Simulation summary

Task: estimate the DFT (PBEsol) result for ScMo in Pm-3m.
Answer: magnetization M 0.00 μB/atom

Q: What does r2SCAN+U give for triclinic BaFeBP2O9 in P-1?
A: The magnetization M is 0.00 μB/atom.

Task: estimate the r2SCAN+rVV10 result for tetragonal Sr3NbO5 in P4/mmm (remark: the magnetic order is undecided).
Answer: magnetization M 0.00 μB/atom

Task: estimate the HISS result for orthorhombic CoSiSO2 in Pmc2_1 (at 4 GPa).
Answer: magnetization M 0.20 μB/atom